First-principles data

crystal, method, remark, result
LaSi/Si (100) interface, r2SCAN with HSE06 band edges, this method failed its lab check, electron barrier 0.22 eV; hole barrier 0.90 eV
Al3Sc (111)/corundum-type Al2O3 (0001), r2SCAN+rVV10 with HSE06 band edges, -, electron barrier 4.65 eV
CoSi (100) (P2_13)/FeGa3 (001) (P4_2/mnm) stack, r2SCAN+rVV10 with HSE06 band edges, this method failed a lab check: a barrier's change between two metals on one substrate, electron barrier 0.29 eV; hole barrier 0.63 eV
"Ni3Si/Si (100) interface, with Bi segregated at the interface", r2SCAN with HSE06 band edges, this method failed its lab check, electron barrier 0.54 eV; hole barrier 0.58 eV
Er3Si5/Si (110) interface, r2SCAN with HSE06 band edges, 4f levels left out, electron barrier 0.658 eV; hole barrier 0.461 eV
Ag (111)/1L PdSe2 contact, r2SCAN+rVV10 with HSE06 band edges, "this method failed a lab check: a barrier's change between two contacts, against spectra", electron barrier 0.755 eV; hole barrier 1.49 eV
NbN (100) (Fm-3m)/InGaZnO4 (11-20) (R3m) stack, r2SCAN+rVV10 with HSE06 band edges, this method failed a lab check: a barrier's change between two metals on one substrate, electron barrier -0.13 eV; hole barrier 3.12 eV
Zr5Si3 (0001) (P6_3/mcm)/CdS (10-10) (P6_3mc) stack, r2SCAN+rVV10 with HSE06 band edges, this method failed a lab check: a barrier's change between two metals on one substrate, electron barrier 0.0253 eV; hole barrier 2.17 eV